Computed values

BCaO4Sc [#62] was studied in r²SCAN, where its net spin moment equals 0.00 Bohr magnetons per atom.